Simulation summary

Crystal	Symmetry	Functional	Remark	Result
Cr4Si3	No. 162	r²SCAN	-	unit cell volume (Z = 5) 429.8 Å³; volume per atom 12.28 Å³
SrNi2O6	No. 162	GGA-PBEsol	-	unit cell volume (9 atoms) 108.8 Å³
InAlO3	No. 12	GGA-PBE	-	unit-cell volume 243.4 Å³; number of formula units Z 4
LuSc2InN4	No. 10	GGA-PBEsol	-	volume of the conventional unit cell (Z = 1) 96.27 Å³; volume per atom 12.03 Å³
Nb4CN	No. 12	r²SCAN	-	unit cell volume (Z = 2) 166.7 Å³; volume per atom 13.89 Å³
MnCo2Ga3	P4/mmm	GGA-PBEsol	-	volume of the conventional unit cell 71.27 Å³; number of formula units Z 1
Li4SrSe2F2	No. 123	PBE+D3(BJ)	-	unit cell volume 187.8 Å³; number of atoms in the cell 9
Cd2SSe	No. 115	revPBE	-	conventional cell volume 116.5 Å³; number of atoms in the cell 4
Zn4Ge4Te3Se	No. 156	MACE-MPA-0 (machine-learned potential)	-	volume of the conventional unit cell (12 atoms) 276.6 Å³; volume per atom 23.05 Å³
GdBiZr6O16	No. 119	r²SCAN	-	unit-cell volume (Z = 2) 562.6 Å³
KInB2N2	P63/mmc	r²SCAN	-	unit cell volume (Z = 4) 506.6 Å³
Tl2SeO4	Pnma	RPBE	it relaxed far from the starting structure	unit cell volume (28 atoms) 791.6 Å³; volume per atom 28.27 Å³